DFT results

formula  symmetry  functional  result
Ti3GaN  No. 63  phonons alone in r²SCAN, at 300 K  conduction-electron mean free path at 300 K calculated with r2SCAN plus any correction for spin-orbit interaction 4.6 nm; r2SCAN electron-phonon resistivity at 300 K, SOC-corrected where applicable 30.15 μΩ cm
Y3Zr2Sb3  No. 193  the Boltzmann equation for a metal (on r²SCAN's electron-phonon coupling, with PBEsol's spin-orbit correction)  conduction-electron mean free path at 300 K calculated with r2SCAN plus any correction for spin-orbit interaction 8.2 nm; r2SCAN electron-phonon resistivity at 300 K, SOC-corrected where applicable 31.39 μΩ cm; ρ(300 K) for 8 nm × 8 nm wire (r2SCAN, SOC-corrected where applicable) 31.5 μΩ cm; electron Drude lifetime τD at T = 300 K from r2SCAN, with spin–orbit correction if any 17.2 fs; resistivity anisotropy ρ_max/ρ_min 1.71; lowest principal resistivity ρ_min at 300 K (phonon scattering only) 22.72 μΩ cm